Computed values

Formula, Space group, Method, Result
tetragonal Ga₆IrLa, P4/mmm, r2SCAN meta-GGA, Ga 4s orbital occupancy per atom 1.0; occupied Ga 4s band centre relative to E_F -6.85 eV; Ga 4p orbital occupancy per atom 2.0; occupied Ga 4p band centre relative to E_F -3.67 eV
KZnSbS3, P21/m, r2SCAN+rVV10, K 3p orbital occupancy per atom 6.0; occupied K 3p band center relative to the valence band maximum -13.18 eV; Zn 3d orbital occupancy per atom 10; occupied Zn 3d band center relative to the valence band maximum -6.03 eV; Sb 5s orbital occupancy per atom 1.9; occupied Sb 5s band center relative to the valence band maximum -7.76 eV
monoclinic Al₁₄Sr₁₃, C2/m, r2SCAN meta-GGA, Al 3p orbital occupancy per atom 2.8; occupied Al 3p band centre relative to E_F -1.77 eV
rhombohedral Pt₈PdCaSr₂, R3̄m, r2SCAN meta-GGA, Pd 4d orbital occupancy per atom 9.4; occupied Pd 4d band centre relative to E_F -2.92 eV; Pt 5d orbital occupancy per atom 9.1; occupied Pt 5d band centre relative to E_F -3.19 eV
monoclinic Sn₇Au₂Ni₄, C2/m, r2SCAN meta-GGA, Ni 3d orbital occupancy per atom 8.9; occupied Ni 3d band centre relative to E_F -2.11 eV; Au 5d orbital occupancy per atom 9.6; occupied Au 5d band centre relative to E_F -4.98 eV; Sn 5s orbital occupancy per atom 1.5; occupied Sn 5s band centre relative to E_F -7.68 eV
orthorhombic SnAu₃La₄, Pmm2, r2SCAN meta-GGA, La 5d orbital occupancy per atom 2.1; occupied La 5d band centre relative to E_F -2.11 eV; La 4f orbital occupancy per atom 0.2; occupied La 4f band centre relative to E_F -1.86 eV; Au 5d orbital occupancy per atom 9.5; occupied Au 5d band centre relative to E_F -4.97 eV
tetragonal HfK₄Te₄, P4₂/nmc, r2SCAN+rVV10, K 3p orbital occupancy per atom 6.0; occupied K 3p band center relative to the valence band maximum -13.57 eV; Hf 5d orbital occupancy per atom 2.9; Te 5s orbital occupancy per atom 1.8; occupied Te 5s band center relative to the valence band maximum -9.60 eV; Te 5p orbital occupancy per atom 4.9
SrCrNiAs2, I-4m2, r2SCAN meta-GGA, As 4p orbital occupancy per atom 4.2; occupied As 4p band centre relative to E_F -3.60 eV
SrCe(AsO4)2, I-4, r2SCAN meta-GGA, As 4p orbital occupancy per atom 1.1; occupied As 4p band center relative to the valence band maximum -4.41 eV; O 2p orbital occupancy per atom 4.9; occupied O 2p band center relative to the valence band maximum -1.99 eV
tetragonal La₃PN₅, I4/mcm, r2SCAN meta-GGA, La 5d orbital occupancy per atom 1.4; occupied La 5d band centre relative to E_F -2.58 eV; La 4f orbital occupancy per atom 0.2; occupied La 4f band centre relative to E_F -1.53 eV; P 3p orbital occupancy per atom 1.1; occupied P 3p band centre relative to E_F -4.79 eV
trigonal PbInBaH, P3m1, r2SCAN+rVV10, Pb 6s orbital occupancy per atom 1.5; occupied Pb 6s band center relative to the valence band maximum -8.64 eV; Pb 6p orbital occupancy per atom 3.3; occupied Pb 6p band center relative to the valence band maximum -1.91 eV; H 1s orbital occupancy per atom 1.3; occupied H 1s band center relative to the valence band maximum -4.41 eV
Gd2GeCl2, P-3m1, r2SCAN+rVV10, Ge 4p orbital occupancy per atom 3.2; occupied Ge 4p band center relative to the valence band maximum -1.21 eV; Cl 3p orbital occupancy per atom 5.4; occupied Cl 3p band center relative to the valence band maximum -5.07 eV